With GGA-PBEsol, we obtain for Ni3AuC (Pm-3m) a bulk modulus B_0 of 234 GPa. With r2SCAN meta-GGA, we obtain for Ca4Zn (P-421c) a PDOS(E_F) of calcium 3d orbitals per eV per atom of Ca of 0.63 and a PDOS(E_F) of zinc 3d orbitals per eV per atom of Zn of 0.005.